{"formula": "orthoferrite FeYbO3", "sg": "Pnma", "xc": "B3LYP", "Yb spin moment [Bohr magnetons]": 0.98, "Fe spin moment [Bohr magnetons]": 3.92}